Computed values

With r²SCAN, we obtain for PtRuMoV (Pmmm, orthorhombic) a reflectance (450 nm) of 63 %, a reflectance (550 nm) of 63 %, a reflectance (633 nm) of 65 % and a reflectance (650 nm) of 65 %.

Calculations on the (001) facet of Os₄Sr₇O₁₉ (C2/m, monoclinic) (top layer Sr, then O) with r²SCAN yield a moment within spheres of topmost atoms (Os) of 0.56 μB.

Calculations on AuFeLa₃ (C2/m, monoclinic) with WC (remark: doubtful: it includes the strain energy of another functional's geometry) yield an energy of formation of -0.19 eV per atom.

With r²SCAN, we obtain for Al₄Zn₃CuLa₂ (P4̄m2, tetragonal) a mean Bader charge (La) of 1.43 e, a mean Bader charge (Cu) of -1.31 e, a mean Bader charge (Zn) of -1.42 e and a mean Bader charge (Al) of 0.68 e.

Calculations on Pd₆Ca₂B (Fm3̄m, cubic) with phonons alone in r2SCAN, at 300 K yield a mean free path of electrons at 300 K in r2SCAN of 29.3 nm.

Calculations on Nb₂Ti₃Sr₄O₁₅ (R3̄m, rhombohedral) with r²SCAN yield a mean electron mass of 0.62 electron masses.

Calculations on CuC₂NH₂Br (P1̄, triclinic) with PET-MAD-S 1.6+D3(BJ) (machine-learned potential) yield an energy of formation of -0.15 eV per atom.

With r2SCAN+rVV10, we obtain for C₂₆H₂₀N₂S₆ (P1̄, triclinic) an energy above hull of 161 meV/atom, a cohesive energy of 5.09 eV/atom and a density of 1.59 g/cm³.

With GGA-PBEsol, we obtain for FeRu₂Ti₃ (P4/mmm, tetragonal) (at p = 6 GPa) a density of states within about 0.2 eV of the Fermi level of 0.323 states/eV per atom.

Calculations on Mn₂CeLaSb₂O₂ (P4mm, tetragonal) with r2SCAN shifted to the HSE06 gap yield a refractive index at long wavelengths of 2.93, an electronic permittivity of 8.58, a refractive index at 589 nm of 3.47, a birefringence at long wavelengths of 0.151, a birefringence at 589 nm of 0.585 and an onset of direct absorption at 1 per μm of 1.47 eV.

With MACE-MPA-0 (machine-learned potential), we obtain for Sn₂AuCo₃ (P3̄m1, trigonal) (remark: without LO-TO splitting) a top optical phonon of 195 cm⁻¹.

Calculations on K₂Cu₅(OH)₄Cl₈·2H₂O (Pc, monoclinic) with HSE yield a sizes of the largest moments within atomic spheres (Cu) of 0.75 μB.